According to DFT (r2SCAN), Nb substituting for K (Nb(K)) in cubic KTaO3 (1-in-8 replacement) has a unit cell dimension a of 3.999 Å and a per-atom volume change ΔV/V0 of 0.229 %.
At the G0W0 from r2SCAN level, Cu3Al4Si4 (Ibam) (start: r²SCAN) shows a G0W0 electron lifetime at 2 eV of 12.3 fs, a single-shot GW inelastic MFP of excited electrons at 2 eV of 7.7 nm, a G0W0 quasiparticle lifetime of holes 2 eV below the Fermi level of 11.9 fs, a hole IMFP at 2 eV (G0W0) of 6.4 nm and a single-shot GW inelastic MFP of excited electrons at 5 eV of 1.8 nm.
At the DD-RSH-CAM level, In substituting for Cd (In(Cd)) in tetragonal CdZnSe2 (I-42d, #122) shows an E(0/+) - E_VBM of 2.44 eV and an E_CBM - E(0/+) of 0.02 eV.
At the DFT (r2SCAN) level, orthorhombic TaNiB (Pnma, #62) shows a ratio of absorption cross-section to particle volume for a small sphere suspended in water at wavelengths of 400 to 700 nm of 12 μm²/μm³ and a ratio of absorption cross-section to particle volume for a small sphere suspended in water at wavelengths of 700 to 1350 nm of 3.1 μm²/μm³.